Computed values

crystal & space group & method & remark & result \\
\hline
ZnIr2Se4 & Fd-3m & DFT-PBEsol & - & cell volume (Z = 8) 1140 Å³ \\
mercury cadmium selenide HgCdSe$_2$ & P3m1, trigonal & Stillinger-Weber (force field) & - & cell volume 223.3 Å³; number of formula units Z 2 \\
ZrO2 & Pca21 & rigid-ion Morse (force field) & - & cell volume 136.9 Å³; number of atoms in the cell 12 \\
zirconium aluminum boride Zr$_4$Al$_7$B & P$\bar{6}$m2, hexagonal & PET-OMAD-S (machine-learned potential) & - & cell volume (12 atoms) 202.5 Å³; volume per atom 16.88 Å³ \\
TaN$_2$F$_4$ & P$\bar{1}$, triclinic & rVV10 & doubtful: the cell's symmetry or starting geometry may have kept it from a lower structure & cell volume (Z = 1) 117.7 Å³; volume per atom 16.81 Å³ \\
Mg$_2$AsI & R$\bar{3}$m, rhombohedral & DFT-r2SCAN & - & cell volume (hexagonal axes, 24 atoms) 648.5 Å³; volume per atom 27.02 Å³ \\
intermetallic NbCo$_3$NiAg & Cc, monoclinic & MACE-MPA-0 (machine-learned potential) & - & cell volume (24 atoms) 308.0 Å³ \\
ordered Hf$_{0.5}$Ti$_{0.5}$O$_2$ & I4$_1$md, tetragonal & DFT-PBE & - & cell volume 281.5 Å³; number of atoms in the cell 24; volume per atom 11.73 Å³ \\
RbCaF$_3$ (rubidium calcium fluoride) & Pm$\bar{3}$m, cubic & r2SCAN+rVV10 & - & cell volume (Z = 1) 86.70 Å³ \\
MgZn2SSe2 & Cmc21 & BLYP & - & cell volume (24 atoms) 590.5 Å³ \\
(HF)$_4$(NO$_2$F) & P1, triclinic & optB86b-vdW & - & cell volume (12 atoms) 138.8 Å³; volume per atom 11.57 Å³ \\
intermetallic LiY$_2$Cu$_2$ & P4/mbm, tetragonal & DFT-PBEsol & - & cell volume 205.6 Å³; number of atoms in the cell 10; volume per atom 20.56 Å³ \\
BaP$_2$N$_4$ & P6$_3$22, hexagonal & DFT-PBE & - & cell volume 188.4 Å³; number of formula units Z 2 \\
intermetallic AuCuNiSn & F$\bar{4}$3m, cubic & PET-OMat-S (machine-learned potential) & - & cell volume 252.3 Å³; number of atoms in the cell 16 \\
A15 Nb3Pt & Pm-3n & PET-OMat-S (machine-learned potential) & - & cell volume 140.6 Å³; number of atoms in the cell 8 \\
intermetallic BaCa$_2$Ag & P4/mmm, tetragonal & MACE-MPA-0 (machine-learned potential) & - & cell volume 152.7 Å³; number of atoms in the cell 4 \\
ordered In$_{0.25}$Al$_{0.75}$P$_{0.75}$Sb$_{0.25}$ & P3m1, trigonal & DFT (LDA) & - & cell volume (8 atoms) 184.7 Å³ \\
ordered Mg$_{0.5}$Cd$_{0.5}$Se$_{0.5}$Te$_{0.5}$ & R3m, rhombohedral & DFT-r2SCAN & - & cell volume (hexagonal axes, 12 atoms) 369.6 Å³ \\
LiC & Immm & WC & - & cell volume (8 atoms) 93.82 Å³ \\
intermetallic Pt$_3$RhAl$_4$ & R3, rhombohedral & vdW-DF2 & - & cell volume (hexagonal axes, Z = 3) 382.4 Å³ \\
SrWO$_4$ (strontium tungstate) & Cmc2$_1$, orthorhombic & DFT-r2SCAN & - & cell volume 323.5 Å³; number of atoms in the cell 24 \\
lithium titanium oxide Li$_2$Ti$_4$O$_9$ & P$\bar{3}$c1, trigonal & DFT-HSE06 & - & cell volume 299.7 Å³; number of atoms in the cell 30 \\
platinum tin antimonide PtSnSb & P2/m, monoclinic & DFT-PBEsol & - & cell volume 139.7 Å³; number of formula units Z 2 \\
yttrium ruthenium germanide Y$_4$Ru$_7$Ge$_6$ & Im$\bar{3}$m, cubic & DFT-r2SCAN & - & cell volume 578.7 Å³; number of formula units Z 2 \\